Task: estimate the GGA-PBE result for Mo3B2 [P4/mbm, tetragonal].
Answer: volume of the conventional unit cell (Z = 2) 114.7 Å³ and volume per atom 11.47 Å³

Task: estimate the PET-MAD-S 1.6 (machine-learned potential) result for SnSiC2 [P-4m2].
Answer: volume of the conventional unit cell (4 atoms) 52.02 Å³

Q: What does r2SCAN meta-GGA give for MnFe6Al3 [P21/m, monoclinic]?
A: The volume of the conventional unit cell is 250.6 Å³ and the number of atoms in the cell is 20.

Q: What does r2SCAN+rVV10 give for ZrCo6Ge6 [P6/mmm, hexagonal]?
A: The volume of the conventional unit cell is 166.3 Å³ and the number of formula units Z is 1.

Q: What does r2SCAN meta-GGA give for YLu3Cu4C4 [Amm2, orthorhombic]?
A: The volume of the conventional unit cell is 360.9 Å³ and the number of atoms in the cell is 24.

Task: estimate the HSE06 hybrid DFT result for BaLaCu2O4 [Cmmm, orthorhombic].
Answer: volume of the conventional unit cell 500.2 Å³, number of formula units Z 4 and volume per atom 15.63 Å³

Task: estimate the GGA-PBEsol result for LaY2Si6 [R-3m, rhombohedral].
Answer: volume of the conventional unit cell (hexagonal axes, 27 atoms) 524.6 Å³

Q: What does r2SCAN+rVV10 give for TlCuTe [P213, cubic]?
A: The volume of the conventional unit cell is 325.4 Å³, the number of formula units Z is 4 and the volume per atom is 27.12 Å³.

Task: estimate the SevenNet-0 (machine-learned potential) result for La4Ni6Pt2SiGe7 [I-42m].
Answer: volume of the conventional unit cell (40 atoms) 710.2 Å³

Q: What does GGA-PBEsol give for HfMoSi [Pnma, orthorhombic]?
A: The volume of the conventional unit cell is 194.7 Å³, the number of atoms in the cell is 12 and the volume per atom is 16.22 Å³.

Task: estimate the r2SCAN meta-GGA result for LaIr3AuB [P6/mmm, hexagonal].
Answer: volume of the conventional unit cell (12 atoms) 197.9 Å³

Q: What does GGA-PBEsol give for Mo4Ni3 [P6/mmm, hexagonal]?
A: The volume of the conventional unit cell is 91.55 Å³ and the number of formula units Z is 1.

Q: What does r2SCAN meta-GGA give for Ca5Ru2N6 [C2/c]?
A: The volume of the conventional unit cell (Z = 4) is 788.8 Å³.

Task: estimate the GGA-PBE result for L10 PdAu.
Answer: volume of the conventional unit cell (2 atoms) 33.43 Å³

Task: estimate the DFT-LDA result for titanium dioxide [Pnma, orthorhombic].
Answer: volume of the conventional unit cell 193.6 Å³ and number of atoms in the cell 12

Q: What does PET-MAD-S 1.6 (machine-learned potential) give for WTiSi2 [P-6m2, hexagonal] (remark: doubtful: it relaxed to a cell whose proportions differ from the given one's by over 8%)?
A: The volume of the conventional unit cell (4 atoms) is 60.90 Å³.